compound	symmetry	case	theory	result
I-42d SiO2 (001) on a Fm-3m PbS (100) substrate	-	-	r2SCAN+rVV10	closest atomic contact across the interface 2.09 Å
Au2ZnAl	No. 99	-	r²SCAN	elastic shear modulus 39.5 GPa; E 106 GPa; Poisson ratio 0.35; theoretical density 12.3 g/cc; bulk modulus of elasticity 111 GPa; universal elastic anisotropy (A_U) 2.9
Pd2Ga3	No. 164	-	r²SCAN	Eliashberg coupling constant λ 0.44; share of the total EPC constant due to the three lowest-frequency phonon branches 45 %; SC transition temperature (Tc) 0.43 K; superconducting Tc from anisotropic theory 0.39 K; critical temperature T_c estimated with McMillan's equation 0.49 K; critical temperature T_c estimated with the Allen–Dynes equation 0.50 K
Rb2PtC2	No. 164	holes in the valence band	HSE06 + spin-orbit coupling	thermopower S with 1e+18 carriers/cm³ at 300 K 691 μV K⁻¹; thermopower S with 1e+19 carriers/cm³ at 300 K 492 μV K⁻¹; thermopower S with 1e+20 carriers/cm³ at 300 K 292 μV K⁻¹; thermopower S with 1e+21 carriers/cm³ at 300 K 81 μV K⁻¹